DFT results

* hcp dysprosium: PBEsol cell volume (2 atoms) 60.04 Å³, volume per atom 30.02 Å³
* tetragonal Co4PdPt3 (No. 139): r2SCAN cell volume 213.4 Å³, number of atoms in the cell 16, volume per atom 13.34 Å³
* tetragonal CuGa3As2Se2 (No. 115): PET-OMAD-S (machine-learned potential) cell volume 176.7 Å³, number of formula units Z 1, volume per atom 22.09 Å³
* monoclinic BaIn2As2 (No. 11): r²SCAN+rVV10 cell volume (20 atoms) 583.8 Å³
* SnPb3Ge4Si4 (P1): vdW-DF-C09 cell volume 322.5 Å³, number of atoms in the cell 12
* tetragonal ordered ZnSe0.5Te0.5 (No. 123): vdW-DF2 cell volume 96.50 Å³, number of atoms in the cell 4, volume per atom 24.13 Å³
* monoclinic K2Cd3F8 (No. 12): r2SCAN cell volume 472.7 Å³, number of formula units Z 2, volume per atom 18.18 Å³
* trigonal Li2BaCaP2 (No. 164): PBEsol cell volume 127.9 Å³, number of atoms in the cell 6